First-principles data

Q: What does PBEsol+DMFT give for La3Mn2N3P2 (I4/mmm)?
A: The largest lasting moment of a d shell in the paramagnet is 1.550 μB and the largest instantaneous moment of a d shell is 2.379 μB.

Q: What does PBEsol+DMFT give for Pd9Ni2Te (#123)?
A: The largest lasting moment of a d shell in the paramagnet is 0.759 μB and the largest instantaneous moment of a d shell is 1.044 μB.

Q: What does PBEsol+DMFT give for Co9ZnGa2 (#123)?
A: The largest lasting moment of a d shell in the paramagnet is 0.894 μB, the largest instantaneous moment of a d shell is 1.591 μB and the mass enhancement of the quasiparticles is 2.547.

Q: What does PBEsol+DMFT give for HfMo2TiO8 (P2/m)?
A: The largest lasting moment of a d shell in the paramagnet is 1.756 μB and the largest instantaneous moment of a d shell is 2.156 μB.